r²SCAN+rVV10 run on orthorhombic Cs₂LiInSb₂ (space group Ibam) finished: shortest In–Sb distance = 2.91 Å, shortest Li–Sb distance = 3.00 Å, shortest Cs–Sb distance = 3.81 Å